Task: estimate the EAM (force field) result for Co2FePd in Pmm2.
Answer: unit cell volume 48.91 Å³ and number of atoms in the cell 4

Q: What does LAK give for YAG (Al5O12Y3) in Ia-3d?
A: The unit-cell volume (Z = 8) is 1763 Å³.

Q: What does r2SCAN+U+rVV10 give for Cl6MnNiRb2 in P4/mmm?
A: The unit cell volume (Z = 1) is 238.9 Å³.

Task: estimate the GGA-PBEsol result for Ti3Mo3AgAl in R3.
Answer: unit cell volume (hexagonal axes) 373.3 Å³, number of formula units Z 3 and volume per atom 15.55 Å³

Task: estimate the HSEsol result for Mg6Se7SnTe7Zn7 in R3.
Answer: unit cell volume (hexagonal axes) 2313 Å³ and number of formula units Z 3

Task: estimate the MACE-MPA-0 (machine-learned potential) result for orthorhombic Br3CsPb.
Answer: conventional cell volume 816.3 Å³ and number of atoms in the cell 20

Task: estimate the HSE06 result for Pb2S7Zn5 in R3m.
Answer: unit cell volume (hexagonal axes, Z = 3) 980.2 Å³

Task: estimate the GGA-PBEsol result for AuF4Li in I4/mcm.
Answer: unit-cell volume 296.8 Å³ and number of atoms in the cell 24

Task: estimate the r²SCAN result for Ag9C3Ti4 in P-3m1.
Answer: volume of the conventional unit cell (16 atoms) 240.0 Å³

Q: What does PET-OMat-S (machine-learned potential) give for ordered Hg0.5Zn0.5Te in P63mc?
A: The volume of the conventional unit cell (8 atoms) is 265.2 Å³.

Q: What does r²SCAN give for AgCKO3 in Ibca?
A: The unit-cell volume (Z = 8) is 688.8 Å³.

Q: What does LDA give for P2Zn in P-3m1?
A: The unit cell volume is 44.94 Å³ and the number of formula units Z is 1.

Task: estimate the GGA-PBEsol result for ZnCdB4H16 in Cmm2.
Answer: volume of the conventional unit cell 370.4 Å³ and number of formula units Z 2

Task: estimate the r²SCAN result for Mg11Pt4In9 in Cmmm.
Answer: conventional cell volume 982.6 Å³, number of formula units Z 2 and volume per atom 20.47 Å³

Q: What does PET-OMAD-S (machine-learned potential) give for Hf3N4 in I-43d?
A: The conventional cell volume is 421.0 Å³ and the number of atoms in the cell is 28.

Q: What does r2SCAN+rVV10 give for Tl3Au2Br7 in I4/mmm?
A: The unit cell volume (24 atoms) is 739.4 Å³.

Task: estimate the r²SCAN result for As4BeGeSiZn in I-4.
Answer: unit cell volume 330.4 Å³ and number of atoms in the cell 16

Q: What does r²SCAN give for Mn3MgC in Pm-3m (remark: doubtful)?
A: The volume of the unit cell (Z = 1) is 66.85 Å³.

Q: What does r²SCAN give for ReS8Sn2Zr in C2/m?
A: The unit cell volume (Z = 2) is 556.6 Å³.

Q: What does GGA-PBEsol give for Al3Cu in Pm-3m?
A: The unit cell volume is 59.10 Å³ and the number of atoms in the cell is 4.

Q: What does r²SCAN give for HfO6Pb2Zr in P1?
A: The cell volume V (10 atoms) is 144.6 Å³.

Task: estimate the GGA-PBEsol result for AgHg2InSe4 in I-42m.
Answer: cell volume 450.5 Å³ and number of atoms in the cell 16

Task: estimate the r²SCAN result for Na2PbSn4Zn in Cc.
Answer: unit cell volume (Z = 4) 928.0 Å³ and volume per atom 29.00 Å³

Q: What does optB86b-vdW give for Bi2TeSe2 in R3m?
A: The cell volume V (hexagonal axes) is 461.7 Å³ and the number of formula units Z is 3.

Task: estimate the MS-PBEl result for Ag3Au2 in R-3m.
Answer: conventional cell volume (hexagonal axes) 255.6 Å³ and number of formula units Z 3

Q: What does GGA-PBE give for C2FeO6Zn in R-3?
A: The volume of the conventional unit cell (hexagonal axes) is 296.0 Å³, the number of formula units Z is 3 and the volume per atom is 9.868 Å³.

Task: estimate the r²SCAN result for YPt2B2C in I4/mmm.
Answer: unit cell volume 154.2 Å³ and number of atoms in the cell 12

Q: What does HSE06 give for AlBaGaIn6 in P4mm?
A: The cell volume (Z = 1) is 240.3 Å³.

Task: estimate the GGA-PBEsol result for IrSr4Zn3 in Pmm2.
Answer: cell volume (Z = 1) 227.0 Å³ and volume per atom 28.38 Å³

Task: estimate the r²SCAN result for ThNiSi in I41md.
Answer: unit-cell volume 232.9 Å³ and number of atoms in the cell 12

Q: What does r2SCAN+SOC give for MgRh5 in Cmmm?
A: The cell volume is 169.0 Å³, the number of atoms in the cell is 12 and the volume per atom is 14.08 Å³.

Task: estimate the GGA-PBE result for CEuSeZn2 in P3m1.
Answer: conventional cell volume (5 atoms) 91.28 Å³ and volume per atom 18.26 Å³